With r²SCAN+rVV10, we obtain for Cu7Si (P-6m2) a unit cell volume of 90.88 Å³ and a number of formula units Z of 1.

Calculations on SnGeO4 (P21/c) with PBE yield a cell volume V (12 atoms) of 133.5 Å³.

With r2SCAN, we obtain for BiPd2Gd5 (I4/mcm) a unit-cell volume (32 atoms) of 867.5 Å³ and a volume per atom of 27.11 Å³.

Calculations on MoNb2Si2 (P4/mbm) with HSE06 yield a volume of the conventional unit cell of 151.4 Å³, a number of formula units Z of 2 and a volume per atom of 15.14 Å³.

With PET-OMat-S (machine-learned potential), we obtain for V2CoBaAgNaO8 (P3m1) a volume of the unit cell of 199.1 Å³ and a number of atoms in the cell of 14.

Calculations on InCr2As3 (P-6m2) with r2SCAN yield a volume of the conventional unit cell of 1349 Å³ and a number of atoms in the cell of 72.

Calculations on ZnBaS2 (R-3m) with r2SCAN yield a unit-cell volume (hexagonal axes) of 442.7 Å³ and a number of atoms in the cell of 12.

Calculations on SnInTi4C2 (P-6m2) with r²SCAN+SOC yield a conventional cell volume of 119.5 Å³ and a number of formula units Z of 1.

With r2SCAN, we obtain for AlPt8Fe3 (P2/m) a cell volume V (Z = 1) of 174.0 Å³ and a volume per atom of 14.50 Å³.

With r²SCAN0, we obtain for KAsSe2 (Cc) a conventional cell volume of 1022 Å³ and a number of formula units Z of 8.

Calculations on ZnCdMg2O4 (I-42m) with PBE0 yield a cell volume of 205.3 Å³ and a number of formula units Z of 2.

Calculations on IrSr2LiO6 (I4/m) with r2SCAN yield a unit cell volume (Z = 2) of 241.6 Å³ and a volume per atom of 12.08 Å³.